Computed values

| Formula | Symmetry | Method | Remark | Result |
|---|---|---|---|---|
| a-In-Al-Si-O (cation ratio In:Al:Si = 56:24:20) | - | r2SCAN+rVV10 | a learned potential made the glass | density 5.196 g/cm³; Young's modulus 103.013 GPa; mean coordination of the cations 5.049; mean bond length 1.997 Å; formation energy -2.374 eV/atom |
| HfTa$_{2}$WC$_{4}$ | No. 10 | DFT-r2SCAN | - | density 14.33 g/cm³; mean distance to the nearest neighbour 2.220 Å; lattice constant a 5.483 Å; lattice constant b 3.164 Å; lattice constant c 10.48 Å; β of the conventional cell 100.1 ° |
| Ir$_{2}$MnGa | No. 225 | DFT-r2SCAN | - | density 15.25 g/cm³; energy above competing phases -20 meV/atom; cohesive energy 5.56 eV/atom; states at Fermi level 0.28 per eV per atom |
| Ta$_{10}$Au | No. 139 | DFT-r2SCAN | - | density 16.87 g/cm³; cohesive energy 7.56 eV/atom; states at Fermi level 1.014 per eV per atom |
| Sn$_{5}$S$_{6}$ | No. 12 | r2SCAN+rVV10 | - | density 4.88 g/cm³; energy above competing phases 91 meV/atom; cohesive energy 3.68 eV/atom; states at Fermi level 0.31 per eV per atom |
| In2GaP3 | C2/m | DFT-PBEsol | - | density 5.478 g/cm³; mean distance to the nearest neighbour 2.447 Å; lattice constant a 5.585 Å; lattice constant b 5.313 Å; lattice constant c 16.05 Å; β of the conventional cell 93.11 ° |
| SrSi$_{7}$P$_{10}$ | No. 1 | DFT-r2SCAN | - | density 2.69 g/cm³; energy above competing phases -5 meV/atom; cohesive energy 4.13 eV/atom |
| CaCu$_{3}$B | No. 187 | DFT-r2SCAN | - | density 5.639 g/cm³; mean distance to the nearest neighbour 2.315 Å; lattice constant a 5.049 Å; lattice constant c 3.221 Å; mean distance from the Cu site to its 2 nearest neighbours 2.165 Å |
| ordered V$_{3}$Sb$_{0.5}$P$_{0.5}$ | No. 93 | DFT-r2SCAN | - | density 6.63 g/cm³; energy above competing phases 217 meV/atom; cohesive energy 4.53 eV/atom; states at Fermi level 0.69 per eV per atom |
| Zr$_{2}$CoCuSn$_{2}$ | No. 156 | DFT-r2SCAN | - | density 8.04 g/cm³; energy above competing phases -17 meV/atom; cohesive energy 4.89 eV/atom; states at Fermi level 0.08 per eV per atom |
| LaMoO$_{4}$ | No. 14 | r2SCAN+U | - | density 6.13 g/cm³; energy above competing phases 22 meV/atom |
| amorphous germanium-antimony-tellurium-selenium (34 at.% Ge, 23 at.% Sb, 22 at.% Te and 21 at.% Se) | - | r2SCAN+rVV10 | a learned potential made the glass | density 5.434 g/cm³; Young's modulus 29.578 GPa; mean coordination 2.993; mean bond length 2.657 Å; formation energy -0.004 eV/atom |